DFT results

At the r2SCAN + spin-orbit coupling level, positive charge carriers (holes) in In<sub>3</sub>AlP<sub>4</sub> (P-43m) shows a maximum PF/τ at 300 K of 18 ×10¹⁰ W/(m K² s), a maximum PF/τ at 600 K of 51 ×10¹⁰ W/(m K² s) and a maximum PF/τ at 900 K of 89 ×10¹⁰ W/(m K² s). According to r2SCAN+rVV10, KLuAgTe3 (P21/m) has a formation energy from the elements of -1.01 eV atom⁻¹. At the r2SCAN with HSE06 band edges level, La on Ca's site in Sr6CaHf(BO3)6 (R-3) (in the growth that favours it most) (remark: further charges may be stable) shows a formation energy at the VBM for charge state +1 of -3.50 eV. At the HSE06 + spin-orbit coupling level, Sr<sub>5</sub>P<sub>4</sub> (Cmce) shows an undoped a-axis Seebeck coefficient at 900 K of 7 μV/K, a Seebeck coefficient along b at zero doping and T = 900 K of -124 μV/K and an intrinsic S<sub>cc</sub>(900 K) of 104 μV/K. At the r2SCAN + spin-orbit coupling level, electrons in KMnO4 (Pnma) (remark: The electrons are so heavy that they may hop rather than move in bands, which the calculation assumes) shows an absolute Seebeck coefficient S(T = 300 K) at doping level N = 1e+18 cm⁻³ of -778 μV/K, an absolute Seebeck coefficient S(T = 300 K) at doping level N = 1e+19 cm⁻³ of -579 μV/K, an absolute Seebeck coefficient S(T = 300 K) at doping level N = 1e+20 cm⁻³ of -381 μV/K and an absolute Seebeck coefficient S(T = 300 K) at doping level N = 1e+21 cm⁻³ of -186 μV/K. At the r2SCAN meta-GGA level, Li<sub>2</sub>CaAl<sub>2</sub>Ge<sub>2</sub> (R-3m) shows a hyperbolic bandwidth of 0.00 eV and an interband ε<sub>2</sub> averaged over 800–2500 nm of 6.5. According to r2SCAN meta-GGA, Ti5WMn6 (Cmmm) has a Fermi-level density of states of 0.73 per eV per atom. At the r2SCAN+rVV10 level, Ir<sub>4</sub>SnBi<sub>12</sub> (Im-3) shows a real dielectric function ε<sub>1</sub>(633 nm) of 1.2 and an imaginary part of the dielectric function at 633 nm of 31. At the r2SCAN+rVV10 level, Rb<sub>3</sub>Ac<sub>2</sub>NpSe<sub>6</sub> (C2/m) shows a ΔE<sub>hull</sub> of 6 meV/atom, a cohesive energy (E<sub>coh</sub>) of 4.59 eV atom⁻¹, a D<sub>calc</sub> of 5.68 g/cm³ and a ΔH<sub>f</sub> (incl. SOC) of -1.967 eV atom⁻¹. At the r2SCAN shifted to the HSE06 gap level, Tl<sub>2</sub>AgAlF<sub>6</sub> (Fm-3m) shows an optical absorption edge at 10 μm⁻¹ (direct transitions only) of 6.02 eV, a linear absorption coefficient (direct transitions, 589 nm) of 0.00 per μm and a photovoltaic efficiency limit of a 0.5 μm film from direct optical transitions of 0.0 %. According to r2SCAN+rVV10, Cs<sub>3</sub>NaAg<sub>2</sub>P<sub>2</sub> (Pm) has a density of states effective mass for electrons of 0.48 mₑ, an effective density of states in the conduction band at 300 K of 8.5e+18 cm⁻³, a splitting between the lowest and second-lowest conduction bands of 0.40 eV, a hole effective mass of 3.3 mₑ, a hole density-of-states effective mass of 5.0 mₑ and a valence band effective density of states N<sub>v</sub> at 300 K of 2.8e+20 cm⁻³. At the r2SCAN meta-GGA level, Sc4PdPt2Au (R-3m) shows a hyperbolic bandwidth of 0.00 eV and an interband ε<sub>2</sub> averaged over 800–2500 nm of 20. According to HSE03, Sc<sub>2</sub>Co<sub>3</sub>Ga (R-3m) (external pressure of 2.5 GPa) (remark: without LO-TO splitting) has a top zone-centre optical mode of 371 cm-1. According to DD-RSH-CAM, F vacancy in SrBiS2F (P4/nmm) (remark: By its imaginary polar vibration the perfect crystal would distort at 0 K, and these numbers are for the undistorted form) has a (+/0) CTL above the VBM of 1.17 eV and a (+/0) CTL below the CBM of 0.00 eV. According to r2SCAN+U, Sr<sub>2</sub>ScUO<sub>6</sub> (P2<sub>1</sub>/c) has an occupation n_3d per Sc atom of 1.2, an occupied Sc 3d band center relative to the valence band maximum of -3.48 eV, an occupation n_6d per U atom of 1.7, an occupied U 6d band center relative to the valence band maximum of -3.98 eV, an occupation n_5f per U atom of 2.6 and an occupied U 5f band center relative to the valence band maximum of -1.64 eV. According to HSE06 + spin-orbit coupling, positive charge carriers (holes) in PdGa (P2<sub>1</sub>3) has an absolute Seebeck coefficient S(T = 900 K) at doping level N = 1e+18 cm⁻³ of 23 μV/K, an absolute Seebeck coefficient S(T = 900 K) at doping level N = 1e+19 cm⁻³ of 23 μV/K, an absolute Seebeck coefficient S(T = 900 K) at doping level N = 1e+20 cm⁻³ of 23 μV/K and an absolute Seebeck coefficient S(T = 900 K) at doping level N = 1e+21 cm⁻³ of 23 μV/K.